According to r2SCAN, hexagonal Rb2OsO4 in #189 has a unit cell volume of 124.6 Å³ and a number of formula units Z of 1.